DFT results

## Pb2Fe2OS2F2 in I4/mmm, -3% biaxial strain in the (001) plane, other dimensions held
DFT-HSE06 results
maximum site-projected spin moment: 3.426 μ_B
energy relative to the unstrained structure: 24.08 meV per atom
⟨σ_∥⟩ (tension positive): -8.246 GPa